Calculated properties

Within rev-vdW-DF2, InGaSe₂ [P3̄m1] is found to have a conventional cell volume of 219.6 Å³, a number of atoms in the cell of 8 and a volume per atom of 27.45 Å³.